DFT results

[r2SCAN] monoclinic LiZr3O6 [Cm, monoclinic]: unit cell volume (20 atoms) = 251.4 Å³
[MACE-MPA-0 (machine-learned potential)] trigonal KLiCdO2 [P3m1, trigonal]: unit cell volume (5 atoms) = 76.13 Å³, volume per atom = 15.23 Å³
[r2SCAN] NiO [Fm-3m] (remark: not the ground state): unit cell volume = 73.44 Å³, number of formula units Z = 4
[rVV10] CsCl-type TmCd [Pm-3m, cubic]: unit cell volume (Z = 1) = 50.98 Å³, volume per atom = 25.49 Å³
[PET-OMat-S (machine-learned potential)] monoclinic MgPt2Al [P21, monoclinic]: unit cell volume = 124.3 Å³, number of formula units Z = 2, volume per atom = 15.54 Å³
[r²SCAN+rVV10] trigonal ZrSnS4 [P-3m1, trigonal]: unit cell volume = 137.3 Å³, number of atoms in the cell = 6
[r2SCAN] tetragonal Ba5Ag2Bi [I4/mcm, tetragonal]: unit cell volume (32 atoms) = 1321 Å³
[PET-OMat-S (machine-learned potential)] Fe3C [Pnma]: unit cell volume (Z = 4) = 150.9 Å³